Simulation summary

C$_{4}$H$_{4}$Br$_{4}$O$_{4}$Pb$_{3}$ in Pbcn, orthorhombic / r²SCAN+rVV10 / E$_{hull}$ 74 meV/atom / atomisation energy per atom 4.40 eV/atom / mass density 5.50 g/cm^3 / ΔH$_{f}$ (incl. SOC) -0.836 eV/atom
magnesium nickel hydride (Mg$_{2}$NiH$_{4}$) in C2/c, monoclinic / r²SCAN+SOC / intrinsic electrical conductivity divided by the relaxation time at 900 K 0.00016 ×10¹⁸ per Ω m s
Na$_{2}$PdIrF$_{8}$ in P$\bar{1}$, triclinic / r2SCAN meta-GGA / hole effective density of states (Nv) at 300 K 1.4e+21 cm⁻³ / ΔE to next VB (same spin) 0.02 eV / energy distance to the opposite-spin VBM 0.01 eV
HfGe$_{2}$(001)/Ag$_{3}$Sn(001) interface / r²SCAN+rVV10 / work of interfacial separation 1.59 J/m² / shortest nearest-neighbour distance across the interface 2.67 Å / junction contact potential -0.03 eV